Calculated properties

Crystal	Space group	Method	Phonon energy at which the cumulative resistivity at 77 K reaches 50% of its total [meV]
hexagonal Pd<sub>2</sub>Ge	P-62m	r2SCAN meta-GGA	7.9
BaPtSn	P2<sub>1</sub>3	PBEsol + SOC	7.4
BaPtSi<sub>3</sub>	I4mm	r2SCAN meta-GGA	14
Heusler YAu2In	Fm-3m	r2SCAN meta-GGA	4.6
Ta<sub>4</sub>NiP	P4/mcc	r2SCAN meta-GGA	14
ScRuSi	P-62m	r2SCAN meta-GGA	19
Sc<sub>2</sub>Ti<sub>2</sub>N<sub>3</sub>	C2/m	r2SCAN meta-GGA	28
Sc3Sb2Te	Immm	r2SCAN meta-GGA	20
La2NiSb4	P-4m2	PBEsol + SOC	11
ThNiSi	I4<sub>1</sub>md	PBEsol + SOC	10
Y<sub>3</sub>Si<sub>5</sub>	Fdd2	r2SCAN meta-GGA	17
Hf<sub>2</sub>NbTe<sub>2</sub>	I4/mmm	r2SCAN meta-GGA	13